Computed values

Task: estimate the HSE06 result for monoclinic AuGaSe<sub>2</sub>O<sub>8</sub> (space group C2/m, monoclinic).
Answer: volume of the unit cell (Z = 2) 383.0 Å³ and volume per atom 15.96 Å³

Task: estimate the GFN1-xTB (tight binding) result for rock salt titanium carbide (space group Fm-3m, cubic).
Answer: volume of the conventional unit cell 78.39 Å³, number of atoms in the cell 8 and volume per atom 9.799 Å³

Q: What does HSE06 give for Cu3Co4Ge2 (space group P-3m1) (remark: doubtful)?
A: The volume of the conventional unit cell is 116.8 Å³ and the number of formula units Z is 1.

Q: What does r2SCAN+rVV10 give for FeRhCoSi (space group F-43m)?
A: The volume of the conventional unit cell (Z = 4) is 193.0 Å³.